Simulation summary

At the r2SCAN level, Ir and Mn on each other's sites in Ca2MnIr3Ge4 [P-4m2] (charge: 0) shows a close anti-site pair energy of -0.10 eV.